DFT results

r2SCAN+rVV10 with HSE06 band edges gives Pb$_\text{Bi}$ in LaBi$_3$Se$_6$ (P2$_1$/m) (2e site, x = 0.34, y = 0.25, z = 0.44, in the growth limit that most favours the defect) (remark: further charges may be stable) a formation energy with the Fermi level at midgap of 0.22 eV.
DFT-r2SCAN gives MgMnAl$_9$ (P6$_3$/mmc) a net spin moment of 0.18 μ_B/atom.
DFT-r2SCAN gives the (001) facet of YbMgGe (Pnma) a specific surface energy of 1.20 J/m^2.
DFT-r2SCAN predicts that VRh$_6$Zn (P4/mmm) has an unscreened Drude plasma frequency ħω_p of 4.97 eV, a smallest eigenvalue of the unscreened plasma frequency tensor of 4.50 eV, a lowest volume plasmon energy E$_p$ of 21.48 eV, a plasmonic quality factor −ε$_1$/ε$_2$ at 633 nm of 0.43, a solar absorptance of an opaque sample of 26 % and a visible transmittance T$_{vis}$ at a film thickness of 10 nm of 8 %.